DFT results

r2SCAN run on TiUK2O6 (Fm-3m) finished: electron density of states mass = 47 m_e, effective density of conduction states at 300 K = 8.1e+21 per cm³, distance to the next conduction band = 0.26 eV, hole mass = 3.2 m_e, hole density of states mass = 21 m_e, effective density of valence states at 300 K = 2.4e+21 per cm³
r²SCAN+U run on InMnF5 (Immm) finished: electron density of states mass = 0.52 m_e, effective density of conduction states at 300 K = 9.4e+18 per cm³, distance to the next conduction band of its spin = 2.24 eV, hole mass = 4.3 m_e, hole density of states mass = 6.3 m_e, effective density of valence states at 300 K = 3.9e+20 per cm³
r²SCAN+U+rVV10 run on VKBrCl4 (C2/m) finished: electron density of states mass = 4.0 m_e, effective density of conduction states at 300 K = 2e+20 per cm³, distance to the next conduction band of its spin = 0.11 eV, distance to the conduction bottom of the other spin = 0.80 eV, hole mass = 4.7 m_e, hole density of states mass = 4.3 m_e
r2SCAN run on MoLaN3 (Ama2) finished: electron density of states mass = 0.54 m_e, effective density of conduction states at 300 K = 1e+19 per cm³, distance to the next conduction band = 1.19 eV, hole mass = 1.1 m_e, hole density of states mass = 3.3 m_e, effective density of valence states at 300 K = 1.5e+20 per cm³